At the r2SCAN+rVV10 level, Cd₂Na₂CsCl₇ [I4/mmm] shows a modulus of the sodium nuclear quadrupole coupling e²Qq/h of 0.464 MHz, a highest NQR transition frequency for Na of 0.232 MHz, a cadmium electric field gradient (Vzz) of -4.22 ×10²¹ V/m² and a Cd quadrupolar asymmetry parameter ηQ of 0.00.
At the DFT-r2SCAN level, HfInF₆ [Fm3̄m] shows an indium electric field gradient (Vzz) of 0.00 ×10²¹ V/m², a hafnium electric field gradient (Vzz) of 0.143 ×10²¹ V/m², a Hf quadrupolar asymmetry parameter ηQ of 0.00, a modulus of the hafnium nuclear quadrupole coupling e²Qq/h of 11.6 MHz, a highest NQR transition frequency for Hf of 2.49 MHz and a fluorine electric field gradient (Vzz) of 7.38 ×10²¹ V/m².
At the DFT-r2SCAN level, IrZrAs [Imm2] shows a total DOS at the Fermi energy calculated with SOC of 0.33 per eV per atom.
According to DFT-PBEsol, Ga₃Cu₂ [P3̄m1] (+2.25% uniaxial strain along [0001]) has an electronic density of states near the Fermi level (within about 0.2 eV) of 0.359 states/eV per atom, a strain energy of 2.776 meV atom⁻¹ and a uniaxial stress (+ tensile, − compressive) of 2.143 GPa.
At the DFT-r2SCAN level, AlGaCu₂Se₄ [I4̄] (at 600 K) shows a cubic force at classical thermal amplitudes (% of harmonic) of 29, a Γ_4ph as a percentage of Γ_total for heat-carrying phonons of 25 and a tunnelling contribution as a percentage of thermal conductivity of 5.
According to DFT-PBEsol, AlInSc₂N₄ [P2/m] (remark: without LO-TO splitting) has an ω_max(Γ) of 679 1/cm.
At the DFT-r2SCAN level, an As_Ge center in a sheet of GeSbTe₃ (14.3% As) (remark: doubtful) shows an electron work function of 5.02 eV.
According to r2SCAN+U, FeGd₂SbO₇ [Imma] has a molecular-field ordering temperature of 238 K, a Weiss constant θ of -52 K, a magnon energy bandwidth of 25 meV and a speed of the fastest magnons of 1.6 km s⁻¹.
According to DFT-r2SCAN, AgFeZr₂ [P4/mmm] has a σ_abs/V for a small spherical nanoparticle in water at λ = 400–700 nm of 17 μm²/μm³ and a σ_abs/V for a small spherical nanoparticle in water at λ = 700–1350 nm of 6.4 μm²/μm³.
According to DFT-r2SCAN, Pd₆Mg₅As [Cmmm] has an imaginary part of the interband dielectric function at 0.5 eV of 88, an imaginary part of the interband dielectric function at 0.75 eV of 47, an imaginary part of the interband dielectric function at 1 eV of 31, an imaginary part of the interband dielectric function at 1.25 eV of 20, an imaginary part of the interband dielectric function at 1.5 eV of 16 and an imaginary part of the interband dielectric function at 2 eV of 11.
According to MS1, HgRb₂F₆ [Fm3̄m] (+1.6% uniaxial strain along [001], other dimensions held) (remark: doubtful: the average over energy may be far from the value at the Fermi level itself, and can even change the other way) has an electronic density of states near the Fermi level (within about 0.2 eV) of 0.969 states/eV per atom.
At the r2SCAN with spin–orbit coupling level, SnInRh₃Se₂ [R3̄m] (remark: The undoped crystal's own electrons and holes change the coefficient by 10 μV/K or more up to 10²⁰ per cm³ at 300 K, up to 10²¹ at 600 K and up to 10²¹ at 900 K, and the second set's often at heavier doping and lower temperature too. Those values, of which some even have their sign reversed, hang on the overlap, and on giving electrons and holes the same relaxation time. r2SCAN can close a real gap. HSE06 gives these bands no gap) shows a Seebeck coefficient S of the undoped material at 300 K of -17 μV/K, a Seebeck coefficient S of the undoped material at 600 K of -17 μV/K and a Seebeck coefficient S of the undoped material at 900 K of -8 μV/K.
According to DFT-r2SCAN, the (31-4) surface of Sc7Ti2TaN10 [C2/m] has a specific surface energy of 1.42 J/m².
At the DFT-PBEsol level, a neutral Ni-on-Sb antisite (4-fold site) in La2PdNi4Sb3 [P-4m2] (30-atom cell) shows an electronic density of states near the Fermi level (within about 0.4 eV) of 0.819 states/eV per atom.
According to r2SCAN shifted to the HSE06 gap, TiSrK₂O₄ [Pmn2₁] has a photon energy hν at the 1 per micron onset of direct absorption of 5.77 eV, a computed onset–gap separation (E_onset − E_gap) of 0.89 eV, a photon energy hν at the 10 per micron onset of direct absorption of 6.38 eV, an α_dir(589 nm) of 0.00 per μm and an ideal PCE at 0.5 μm absorber thickness (direct transitions only) of 0.0 %.
According to r2SCAN with HSE06 band edges, interstitial Sn in Ruddlesden-Popper Sr2SnO4 [I4/mmm] (remark: further charges may be stable) has a ZPL of the conduction-band-to-defect transition (initial charge state +4) of 2.35 eV, a reorganization energy for electron capture by the q = +4 defect of 1.54 eV, an average phonon energy for electron capture in charge state +4 of 30 meV, a S (Huang–Rhys, lower bound) for e⁻ capture at q = +4 of 51.6 and an emission maximum assuming radiative electron capture by a center of charge +4 of 0.81 eV.